First-principles data

formula  symmetry  theory  formation energy from the elements [eV per atom]
B₂CoNiSc  I-4m2, No. 119  DFT (r2SCAN)  -0.61
ClF₂Na  C2/m, No. 12  DFT-PBEsol  -1.65
C₄Hf₃Ti  P4/mmm, No. 123  PET-MAD-S 1.6 (machine-learned potential)  -1.07
Au4Mg2SiGeS6Se2  Cm  PET-MAD-S 1.6 (machine-learned potential)  -0.53